We ran Boltzmann transport at a constant relaxation time (r2SCAN's bands fitted to HSE06's, with spin-orbit coupling) on CdGa4Sb4S (R3m) (temperature: 900, bands: hse06, doping: 19) and found that its Seebeck coefficient at 900 K and a hole concentration of 10¹⁹ cm⁻³ in the constant relaxation time approximation is 268 μV K⁻¹, its conductivity mass of holes (p = 10¹⁹ cm⁻³, T = 900 K) is 0.37 m0, its p-type complexity factor Nv*K* at 900 K and p = 10¹⁹ cm⁻³ is 0.6, its peak thermoelectric power factor (PF) for holes at 900 K with a constant relaxation time of 10 fs is 14.6 μW/(cm K²), its (S²σ)_max for hole doping along the highest-PF axis (CRTA, τ = 10 fs, T = 900 K) is 19.9 μW/(cm K²) and its best-to-worst-axis S²σ ratio at 900 K, at the hole concentration that maximizes the best-axis S²σ is 5.3.